compound; symmetry; system; theory; remark; result
SrAuSb; #194; -; r2SCAN+rVV10; -; "solar absorptance α_s (opaque) 56 %; visible transmittance T_vis at a film thickness of 10 nm 19 %; spectral extent of optical hyperbolicity 0.00 eV; average interband ε₂ between 800 and 2500 nm 8.0"
Ge2TeSe; #160; electrons in the conduction band; r2SCAN+SOC; The undoped crystal's own electrons and holes change the coefficient by 10 μV/K or more up to 10¹⁸ per cm³ at 300 K, up to 10¹⁹ at 600 K and up to 10²⁰ at 900 K, and the second set's often at heavier doping and lower temperature too. Those values hang on the gap, and on giving electrons and holes the same relaxation time. r2SCAN usually makes a gap too narrow. HSE06 gives these bands a gap of 0.30 eV; "thermopower at 900 K for a doping level of 1e+18 cm⁻³ -92 μV K⁻¹; thermopower at 900 K for a doping level of 1e+19 cm⁻³ -120 μV K⁻¹; thermopower at 900 K for a doping level of 1e+20 cm⁻³ -202 μV K⁻¹; thermopower at 900 K for a doping level of 1e+21 cm⁻³ -95 μV K⁻¹"
amorphous La2Si2O7; -; Ta on La's site; HSE06; "this method failed its lab check; a learned potential made the glass"; "σ[ε(+2/+1)] over sites, level referenced to the VBM 0.48 eV; σ[ε(+1/0)] over sites, level referenced to the VBM 0.56 eV; σ[ε(0/-1)] over sites, level referenced to the VBM 0.22 eV; σ[ε(+2/0)] over sites, level referenced to the VBM 0.45 eV; σ[ε(+1/-1)] over sites, level referenced to the VBM 0.25 eV"
Ca4Bi2O; #139; -; r2SCAN+rVV10; -; "one-dimensional r.m.s. amplitude of vibration of calcium atoms at 298 K 0.108 angstrom; one-dimensional r.m.s. amplitude of vibration of bismuth atoms at 298 K 0.096 angstrom; one-dimensional r.m.s. amplitude of vibration of oxygen atoms at 298 K 0.168 angstrom"
zirconium germanate; #88; interstitial zirconium, growth conditions most conducive to defect formation; r2SCAN with HSE06 band edges; further charges may be stable; ΔE_f(q = +4) with the Fermi energy at the VBM -6.99 eV
CaPtGa; P-62m; -; r²SCAN; -; bulk modulus K 89 GPa
wurtzite aluminum nitride; -; substitutional scandium on the aluminum site, growth conditions most conducive to defect formation; r2SCAN with HSE06 band edges; -; E_form (E_F at midgap) 1.33 eV
InBPAs; #160; -; PET-OMAD-S (machine-learned potential); -; frequency of the lowest Γ-point optical mode (negative values denote imaginary frequencies) 36.48 1/cm
C6H20CuN4O6; #2; -; r2SCAN+rVV10; -; Weiss constant θ 0.22 K
KAl2(PO4)2F·4H2O; #32; -; r2SCAN+rVV10; -; "electron occupation of the 3p subshell per potassium atom 6.0; band center ε_3p − E_VBM of occupied K states -10.86 eV; electron occupation of the 3p subshell per aluminum atom 0.7; band center ε_3p − E_VBM of occupied Al states -5.16 eV; electron occupation of the 1s subshell per hydrogen atom 0.4; band center ε_1s − E_VBM of occupied H states -7.11 eV"
SrPd9Ge2; #141; -; r²SCAN; -; "unscreened plasma energy of the conduction electrons 3.18 eV; smallest principal Drude plasma energy ħω_p 3.06 eV; −ε_1/ε_2 at 633 nm 0.27; solar absorptance α_s (opaque) 37 %; visible transmittance T_vis at a film thickness of 10 nm 23 %; spectral extent of optical hyperbolicity 0.00 eV"
calcium pyroborate; #14; -; HSE06; -; "theoretical minimum direct band gap 6.65 eV; theoretical energy gap including spin-orbit interaction 6.52 eV"